{"formula": "NbGe2 deposited on AlP(001)", "xc": "r2SCAN meta-GGA", "specific interface energy γi [J m⁻²]": 1.33}
{"formula": "Be on InAs(001)", "xc": "r2SCAN meta-GGA", "specific interface energy γi [J m⁻²]": 1.49}
{"formula": "ScSi deposited on Si(111), with segregated Ba", "xc": "r2SCAN meta-GGA", "specific interface energy γi [J m⁻²]": 0.79}